First-principles data

| formula | space group | functional | result | experiment |
|---|---|---|---|---|
| Sr-Ni-Ru-Ga compound Sr₂NiRuGa₆ | C2/m | r²SCAN | ΔE_hull 86 meV per atom; atomization energy per atom 3.60 eV/atom; density of states at the Fermi energy 0.46 per eV per atom; unenhanced Sommerfeld coefficient γ 10.8 mJ/(mol K²); density ρ 6.13 g/cm^3 | - |
| Sr2Mg3Zn4Al | P-4m2 | r²SCAN | ΔE_hull 73 meV per atom; atomization energy per atom 1.96 eV/atom; density of states at the Fermi energy 0.52 per eV per atom; unenhanced Sommerfeld coefficient γ 12.3 mJ/(mol K²); density ρ 3.84 g/cm^3 | - |
| GaSiP₃ | Pnma | r²SCAN | ΔE_hull 103 meV per atom; atomization energy per atom 3.73 eV/atom; density of states at the Fermi energy 0.03 per eV per atom; unenhanced Sommerfeld coefficient γ 0.30 mJ/(mol K²); density ρ 3.47 g/cm^3 | - |
| Hf-Zr-Fe compound Hf₃Zr₄Fe₂ | P1̄ | r²SCAN | ΔE_hull 167 meV per atom; atomization energy per atom 5.62 eV/atom; density of states at the Fermi energy 0.98 per eV per atom; unenhanced Sommerfeld coefficient γ 20.79 mJ/(mol K²); density ρ 9.32 g/cm^3; formation energy E_f calculated with spin–orbit coupling (SOC) 0.056 eV/atom | - |
| barium bismuth telluride Ba₈Bi₅Te | I4̄ | r2SCAN+rVV10 | ΔE_hull 11 meV per atom; atomization energy per atom 3.69 eV/atom; density of states at the Fermi energy 0.67 per eV per atom; unenhanced Sommerfeld coefficient γ 22.0 mJ/(mol K²); density ρ 6.39 g/cm^3; formation energy E_f calculated with spin–orbit coupling (SOC) -1.337 eV/atom | - |
| Y₂PTe | P6₃/mmc | r2SCAN+rVV10 | ΔE_hull 0.0 meV per atom; atomization energy per atom 5.52 eV/atom; density of states at the Fermi energy 0.42 per eV per atom; unenhanced Sommerfeld coefficient γ 4.00 mJ/(mol K²); density ρ 5.43 g/cm^3; formation energy E_f calculated with spin–orbit coupling (SOC) -1.833 eV/atom | - |
| FeVSe2 | P-4m2 | r2SCAN+rVV10 | ΔE_hull 126 meV per atom; atomization energy per atom 4.43 eV/atom; density of states at the Fermi energy 0.41 per eV per atom; unenhanced Sommerfeld coefficient γ 3.84 mJ/(mol K²); density ρ 5.32 g/cm^3 | - |
| cesium plutonium vanadium fluoride Cs₂PuV₃F₁₂ | C2/m | r2SCAN+U | ΔE_hull 34 meV per atom; density of states at the Fermi energy 0.41 per eV per atom; unenhanced Sommerfeld coefficient γ 17.3 mJ/(mol K²); density ρ 4.92 g/cm^3; D(E_F) with spin-orbit interaction 0.40 per eV per atom | - |
| Sc-Pd-Cu-Zn compound Sc₄Pd₂CuZn | R3̄m | r²SCAN | ΔE_hull 11 meV per atom; atomization energy per atom 4.33 eV/atom; density of states at the Fermi energy 0.61 per eV per atom; unenhanced Sommerfeld coefficient γ 11.52 mJ/(mol K²); density ρ 6.08 g/cm^3 | - |
| Rh-Pd-Pt compound Rh₆PdPt₂ | P4₂/mnm | r²SCAN | ΔE_hull 29 meV per atom; atomization energy per atom 5.34 eV/atom; density of states at the Fermi energy 1.59 per eV per atom; unenhanced Sommerfeld coefficient γ 33.84 mJ/(mol K²); density ρ 14.47 g/cm^3; formation energy E_f calculated with spin–orbit coupling (SOC) 0.002 eV/atom | - |
| bcc V | - | r²SCAN | ΔE_hull 0.0 meV per atom; atomization energy per atom 4.67 eV/atom; density of states at the Fermi energy 1.67 per eV per atom; unenhanced Sommerfeld coefficient γ 3.94 mJ/(mol K²); density ρ 6.38 g/cm^3 | cohesive energy 120 kcal/mol (298 K), Sommerfeld coefficient 9.1 mJ/(mol K²), density 6 g/cm³ (298 K) |
| YTiRh2 | P4/mmm | r²SCAN | ΔE_hull 41 meV per atom; atomization energy per atom 5.72 eV/atom; density of states at the Fermi energy 0.70 per eV per atom; unenhanced Sommerfeld coefficient γ 6.60 mJ/(mol K²); density ρ 8.25 g/cm^3 | - |